DFT results

r2SCAN+U+rVV10 run on Tl2WOCl5 (space group I4mm) finished: shortest W–O distance = 1.71 angstrom, shortest W–Cl distance = 2.40 angstrom, shortest Tl–Cl distance = 3.36 angstrom
r2SCAN+U run on Ca5V3O13 (space group P63/m) finished: net magnetic moment μ = 0.00 μB/atom
r2SCAN with HSE06 band edges run on CaY2S4 (space group Pnma), Li on Ca's site, in the growth that favours it most (remark: further charges may be stable) finished: E_f(q = +3, E_F = E_VBM) = 0.60 eV, E_f(q = +1, E_F = E_VBM) = 1.15 eV, E_f(q = -1, E_F = E_VBM) = 1.75 eV
r2SCAN+SOC run on ordered Mg0.5Hg0.5Se (space group P1), Sb_Hg (site 1 of 2), 1 in 8 (remark: doubtful: it includes the strain energy of another functional's geometry) finished: substitution energy = 1.41 eV
HSE run on CsMnScCl6 (space group P312) finished: theoretical VBM–CBM gap = 4.66 eV
r²SCAN run on TiFeSi2 (space group Pbam) finished: shear elastic modulus = 118 GPa, Young's modulus (Y) = 286 GPa, transverse contraction ratio = 0.21, mass density = 5.19 g/cm³, modulus of hydrostatic compression = 165 GPa, universal anisotropy index A^U = 0.04
r2SCAN with HSE06 band edges run on LaH2/ZnO(10-10) stack (remark: this method failed its lab check) finished: Schottky barrier height for electrons = -0.38 eV, Schottky barrier height for holes = 2.88 eV
GGA-PBEsol run on Ti3TaAl2C2 (space group P3m1), Ag substituting for Ti (site 2 of 3), 1 in 12 finished: D(E) averaged from about 0.4 eV below to about 0.4 eV above E_F = 0.500 states/eV per atom
r²SCAN run on ScAgZn4 (space group P6/mmm) finished: V_zz(Zn) = 4.99 ×10²¹ V/m², electric field gradient asymmetry η at the zinc nucleus = 0.00, unsigned quadrupole coupling constant (QCC) of Zn = 14.7 MHz, max. NQR freq. (Zn) = 4.41 MHz
r2SCAN+rVV10 shifted to the HSE06 gap run on ZnB12H12 (space group P-1) finished: refractive index in the long-wavelength limit = 1.84, ion-clamped dielectric constant = 3.40, index of refraction at 589 nm = 1.87, double refraction at long wavelengths = 0.110, birefringence (λ = 589 nm) = 0.121, Abbe number V_d = 40
r²SCAN run on SrScAsH2 (space group Cmcm) (remark: without LO-TO splitting) finished: maximum zone-center phonon frequency (no LO-TO splitting) = 1221 cm-1
r2SCAN+U run on Co2As2O7 (space group Cm) (remark: without LO-TO splitting) finished: maximum zone-center phonon frequency (no LO-TO splitting) = 965 cm-1